First-principles data

Crystal & Space group & Theory & Fröhlich-model mass m* of valence-band holes [m_0] & Electron Fröhlich mass [m_0] \\
\hline
ordered Hf0.25Ti0.75O2 & P-1, triclinic & r²SCAN & 2.9 & 12 \\